DyCoSn2 (P-1) / r²SCAN / mean Bader atomic volume of dysprosium: 18.2 Å3 / mean Bader atomic volume of cobalt: 16.9 Å3 / mean Bader atomic volume of tin: 26.2 Å3